compound & symmetry & method & result \\
\hline
B8P2As2BiSb3 & Pm & DFT (PBEsol) & volume of the conventional unit cell 247.6 Å³; number of atoms in the cell 16; volume per atom 15.48 Å³ \\
BaSr6Ca5 & C2/m & r2SCAN meta-GGA & volume of the conventional unit cell 1243 Å³; number of formula units Z 2 \\